First-principles data

At the DFT (PBEsol) level, orthorhombic PtSSe (space group I212121, No. 24) shows an average DOS within approximately ±0.2 eV of the Fermi level of 0.514 states/eV per atom. At the DFT (r2SCAN) level, HfGeO4 (space group I41/amd) (at 300 K) shows a κ_lat (a axis) of 12 W/m·K, a lattice contribution to the b-axis thermal conductivity of 12 W/m·K and a κ_lat (c axis) of 14 W/m·K. According to DFT (r2SCAN), Ba3CaSb2O9 (space group P-3m1) has a Sb NQCC (absolute value) of 91.1 MHz and a frequency of the uppermost Sb NQR line of 27.3 MHz. At the WC level, PdAu2 (space group Fmmm) shows an average DOS within approximately ±0.4 eV of the Fermi level of 0.480 states/eV per atom. At the DFT (r2SCAN) level, orthorhombic Bi2AgF11 (space group Ibam, No. 72) shows a nearest-neighbour Bi–F distance of 2.02 Å and a nearest-neighbour Ag–F distance of 2.31 Å. At the hybrid DFT (HSE06) level, orthorhombic Y4BSeS2 (space group Imma, No. 74) (Imma ordered phase, 46% dissimilar pairs) shows a calculated band-gap energy of 0.0 eV. At the hybrid DFT (HSE06) level, K2RhF6 (space group P-3m1) shows an electronic contribution to the dielectric constant of 2.35, a real part of the refractive index of 1.53, a birefringence of 0.030, a normal-incidence reflectance below the band gap of 0.044 and an electronic polarizability of 9.66 Å³ per formula unit. According to r²SCAN+D4, monoclinic ThCaBr6 (space group C2/m, No. 12) has a hole effective mass (harmonic mean over directions) of 1.888 m_0. According to HSE06 with spin–orbit coupling, the MgS/GaAs heterojunction (substrate: GaAs(110)) has a valence band step from the second layer to the first layer of -2.695 eV, a calculated Eg(first layer) of 4.532 eV and a calculated Eg(second layer) of 1.304 eV. According to DFT (r2SCAN), tetragonal Co2Fe3Si2 (space group P-4m2, No. 115) has a density ρ of 6.95 g cm⁻³, an energy above the convex hull of competing phases of 138 meV/atom, an atomization energy per atom of 4.90 eV/atom and an electronic density of states at the Fermi level N(EF) of 0.36 per eV per atom. At the hybrid DFT (HSE06) level, tetragonal NH4AgMoS4 (space group I-4, No. 82) shows a calculated minimum direct band gap of 2.34 eV and a calculated SOC-corrected band gap of 2.01 eV. According to MACE-MPA-0 (machine-learned potential), PtAgCu2 (space group P2/m) has a ΔEf of 0.0 eV/atom. At the PBEsol on HSE06 bands with spin–orbit coupling level, rhombohedral ordered Sc0.25Ga0.25Al0.5N (space group R3m, No. 160) (ε_biax = +2.25% in the (0001) plane) shows an isotropic average of the electron mobility at T = 300 K of 921.6 cm²/Vs, an electron mobility at 300 K averaged over directions in the strained plane of 1017 cm²/Vs, a 300 K electron mobility, perpendicular to the plane of strain of 730.8 cm²/Vs, a directionally averaged hole mobility at 300 K of 22.30 cm²/Vs, an in-plane averaged hole mobility μh (strained plane, T = 300 K) of 33.18 cm²/Vs and a μh (300 K, perpendicular to the strained plane) of 0.530 cm²/Vs. According to HISS, tetragonal Ga2Ni4FeMn (space group P4/mmm, No. 123) (+3% axial strain in the [001] direction) (remark: doubtful: it relaxed to a cell whose proportions differ from the given one's by over 8%) has an average DOS within approximately ±0.2 eV of the Fermi level of 0.188 states/eV per atom, a spin polarization near the Fermi level of 22.45 %, a maximum atom-resolved spin moment of 4.199 Bohr magnetons, an energy relative to the unstrained structure of 4.267 meV/atom and a uniaxial stress (+ tensile, − compressive) of 3.879 GPa. According to DFT (LDA), cubic ZnMo3 (space group Pm-3n, No. 223) has a ΔEf of 0.0 eV/atom. At the r²SCAN with spin–orbit coupling level, tetragonal Pt3CoSc4 (space group I4/mmm, No. 139) shows a μ₀M_spin of 0.11 T. According to DFT (r2SCAN), monoclinic Nb6C (space group P21/m, No. 11) has a magnetization M of 0.0 Bohr magnetons per atom. At the DFT (r2SCAN) level, orthorhombic PtPdCa (space group Imma, No. 74) shows a Ca 3d contribution to N(EF) in states per eV per Ca atom of 0.20, a Pd 4d contribution to N(EF) in states per eV per Pd atom of 0.54 and a Pt 5d contribution to N(EF) in states per eV per Pt atom of 0.59. According to r²SCAN with spin–orbit coupling, orthorhombic Cd(BrO3)2·2H2O (space group P212121, No. 19) has a spin-splitting energy ΔE (VB) of 4 meV, a spin splitting of the conduction band of 13 meV and a linear spin-splitting coefficient of the conduction band of 0.21 eV Å. At the PBEsol+DMFT level, triclinic CuAs2O6 (space group P-1, No. 2) (-1.6% axial strain in the [010] direction) shows a largest lasting magnetic moment of any d shell in the paramagnetic regime of 0.842 Bohr magnetons and a maximum equal-time d-shell moment of 0.933 Bohr magnetons. At the DFT (r2SCAN) level, FeRh2Pt (space group P4/mmm) shows a Fermi-level density of states g(EF) in the presence of SOC of 0.59 per eV per atom and a binding energy per atom relative to free atoms (SOC included) of 5.27 eV/atom. At the DFT (PBEsol) level, Ca2MgAsClI2 (space group Pm) shows a me* of 0.34 m_0. At the r²SCAN+rVV10 level, Tl3Cu3Ta2S8 (space group C2) shows a density ρ of 6.19 g cm⁻³, an energy above the convex hull of competing phases of -7 meV/atom and an atomization energy per atom of 4.55 eV/atom. At the r²SCAN+rVV10 shifted to the HSE06 gap level, orthorhombic CrAlBa2Te5 (space group Cmc21, No. 36) shows a RI at 589 nm (along a) of 2.81, a refractive index at 589 nm for light polarized along b of 2.90 and a real part of the refractive index for E ∥ c at 589 nm of 3.00.